First-principles data

Task: estimate the PBEsol result for SnGe9 (Cm).
Answer: volume of the unit cell (20 atoms) 484.6 Å³

Task: estimate the r2SCAN result for Cu₆GdLaCa (#191).
Answer: volume of the unit cell 350.1 Å³, number of atoms in the cell 18 and volume per atom 19.45 Å³